Calculated properties

compound  symmetry  system  functional  result  observed
trigonal Ge2Se3  #162  -  vdW-DF-cx  calculated min. direct gap 0.50 eV  -
orthorhombic ZnSrOSe  #62  -  HSE06  calculated min. direct gap 3.19 eV; calculated fundamental gap including spin–orbit effects 3.14 eV  -
C16H26N2O7  P1  -  r²SCAN+rVV10  calculated min. direct gap 4.23 eV  -
rhombohedral WCoZn2O6  #146  -  HSE06  calculated min. direct gap 3.36 eV; calculated fundamental gap including spin–orbit effects 3.27 eV  -
rhombohedral Al2MgO4  #160  -  r²SCAN  calculated min. direct gap 5.37 eV  -
triclinic C20H12FIO2S  #2  -  r²SCAN+rVV10  calculated min. direct gap 2.74 eV; calculated fundamental gap including spin–orbit effects 2.71 eV  -
monoclinic Np2RhLi3Se6  #12  -  HSE06  calculated min. direct gap 1.20 eV  -
orthorhombic In2Mg2O5  #63  -  HSE06  calculated min. direct gap 3.75 eV; D_calc 6.02 g/cm³; decomposition energy (negative if stable) 92 meV per atom  -
monoclinic YSbSe3  #11  -  HSE06  calculated min. direct gap 1.75 eV  -
trigonal NbLiRbCl6  #163  -  HSE06  calculated min. direct gap 1.69 eV  -
orthorhombic MgSeO3  #62  -  HSE06  calculated min. direct gap 5.93 eV; calculated fundamental gap including spin–orbit effects 5.60 eV  -
Mg3CdS4  Pmn21  -  HSE06  calculated min. direct gap 3.88 eV  -
orthorhombic Zr6MnCsI14  #64  -  HSE06  calculated min. direct gap 1.68 eV; calculated fundamental gap including spin–orbit effects 1.60 eV; calculated direct band gap with SOC 1.66 eV  -
LiMnSc4S8  Cm  -  r²SCAN  calculated min. direct gap 0.54 eV  -
Sr2Fe2(PO4)3F2  P-1  -  HSE06  calculated min. direct gap 0.75 eV  -
wolframite-type MoMnO4  #13  -  HSE06  calculated min. direct gap 2.36 eV  -
orthorhombic Tl3RbCl4  #65  -  r²SCAN+rVV10  calculated min. direct gap 2.89 eV; calculated fundamental gap including spin–orbit effects 2.58 eV  -
tetragonal WOI2Br  #136  -  HSE06  calculated min. direct gap 1.35 eV; D_calc 5.54 g/cm³; decomposition energy (negative if stable) -9 meV per atom  -
rhombohedral B6TeO12  #148  -  HSE06  calculated min. direct gap 6.20 eV; D_calc 3.21 g/cm³; decomposition energy (negative if stable) 42 meV per atom  -
Sr2ScAs2  Ibam  -  HSE06  calculated min. direct gap 0.47 eV  -
Tl2ZrBr6  R-3  -  HSE06  calculated min. direct gap 3.61 eV; calculated fundamental gap including spin–orbit effects 3.48 eV; calculated direct band gap with SOC 3.54 eV  -
corundum-type In2O3  -  -  HSE06  calculated min. direct gap 2.74 eV  In2O3 (Ia-3): optical gap 3.75 eV (direct, undoped)
Na5SbS4Br2  Amm2  -  r²SCAN+rVV10  calculated min. direct gap 2.73 eV; calculated fundamental gap including spin–orbit effects 2.63 eV  -
tetragonal VCuF6  #139  -  r²SCAN  calculated min. direct gap 0.42 eV  -
KAgBeBr4  P21/m  -  HSE06  calculated min. direct gap 4.47 eV; calculated fundamental gap including spin–orbit effects 4.38 eV  -
tetragonal BeZn4S5  #119  -  HSE06  calculated min. direct gap 3.76 eV; calculated fundamental gap including spin–orbit effects 3.74 eV  -
orthorhombic PtCo2Cs2Se4  #69  -  HSE06  calculated min. direct gap 1.95 eV; calculated fundamental gap including spin–orbit effects 1.79 eV  -
rhombohedral NiCr3O6H6Cl2  #166  -  r²SCAN+U  calculated min. direct gap 2.45 eV  -
zincblende MgS  -  on the r2SCAN structure  an optimally tuned hybrid  calculated min. direct gap 5.74 eV  -
zincblende CdTe  #216  -  HSE06  calculated min. direct gap 1.57 eV; calculated fundamental gap including spin–orbit effects 1.27 eV  band gap 1.44 eV (cubic, direct), band gap 1.56 eV (zincblende, 300 K)
monoclinic C6H3Cl2OTl  #14  -  HSE06  calculated min. direct gap 3.93 eV; calculated fundamental gap including spin–orbit effects 3.58 eV; calculated direct band gap with SOC 3.73 eV  -
tetragonal CaCs2Br4  #139  -  r²SCAN+rVV10  calculated min. direct gap 5.12 eV  -